DFT results

Task: estimate the HSE06, as a correction to r²SCAN+rVV10 result for a (010) slab of Er1 Hg1 Rb1 Te3 [Cmcm, no. 63] (remark: 4f levels left out).
Answer: surface ionisation energy calculated with HSE06 3.19 eV and surface hybrid-functional (HSE06) electron affinity at the most stable facet 1.60 eV

Q: What does HSE06, as a correction to r²SCAN+U+rVV10 give for a (100) slab of Ni4 O19 Se5 [Amm2, no. 38] (remark: a learned potential puts a cut that couldn't be used 0.12 J/m² lower)?
A: The surface ionisation energy calculated with HSE06 is 8.55 eV and the surface hybrid-functional (HSE06) electron affinity at the most stable facet is 4.34 eV.